Calculated properties

With MACE-MPA-0 (machine-learned potential), we obtain for trigonal TiZrO (#156) a unit cell volume of 42.81 Å³, a number of atoms in the cell of 3 and a volume per atom of 14.27 Å³.